Computed values

r2SCAN+U predicts that CsFe₃Mo₂O₁₁ (P321, no. 150) has a unit cell volume (17 atoms) of 273.4 Å³.
SevenNet-0 (machine-learned potential) gives Mo₃FeN₄ (P2/m, no. 10) a volume of the conventional unit cell (Z = 1) of 79.48 Å³.
DFT-PBE predicts that TiMoN2 (P3m1) has a volume of the conventional unit cell of 48.33 Å³, a number of atoms in the cell of 4 and a volume per atom of 12.08 Å³.
DFT-r2SCAN gives Nb₄V₃Rh (P4/mmm, no. 123) a unit-cell volume (8 atoms) of 125.5 Å³.
DFT (LDA) predicts that Ba₄BiSb (I4mm, no. 107) has a cell volume of 492.3 Å³, a number of formula units Z of 2 and a volume per atom of 41.03 Å³.
DFT-r2SCAN predicts that NbRh₂Pt (P4/mmm, no. 123) has a volume of the unit cell (4 atoms) of 59.24 Å³ and a volume per atom of 14.81 Å³.
EAM (force field) predicts that Au₃Pd (Fmmm, no. 69) has a unit cell volume (16 atoms) of 262.4 Å³.
DFT-r2SCAN predicts that ZrCd₂ (Fddd, no. 70) has a cell volume of 523.3 Å³ and a number of atoms in the cell of 24.
DFT-r2SCAN predicts that Li₄GaRuO₆ (C2, no. 5) has a cell volume V of 211.9 Å³ and a number of formula units Z of 2.
SCAN0 predicts that Sr₂AlSbO₆ (I4/m, no. 87) has a unit cell volume of 229.8 Å³, a number of atoms in the cell of 20 and a volume per atom of 11.49 Å³.
r2SCANh predicts that Li₂Pt₃B (P4₃32, no. 212) has a volume of the unit cell of 310.8 Å³ and a number of formula units Z of 4.
MACE-MPA-0+D3(BJ) (machine-learned potential) predicts that Zn₃PCl₂I (Pm, no. 6) has a unit cell volume (7 atoms) of 178.8 Å³.
DFT-HSE06 predicts that SbInSe₂ (Cm, no. 8) has a conventional cell volume (Z = 2) of 231.7 Å³.
r2SCAN+rVV10 gives MgScNi (I4mm, no. 107) a unit cell volume of 106.3 Å³ and a number of atoms in the cell of 6.
vdW-DF3-opt2 predicts that Y₂Rh₄AlGa₃ (Amm2, no. 38) has a unit cell volume of 351.2 Å³, a number of atoms in the cell of 20 and a volume per atom of 17.56 Å³.
r2SCAN+rVV10 predicts that CuMnGaS₃ (C222₁, no. 20) has a unit cell volume (Z = 4) of 460.3 Å³.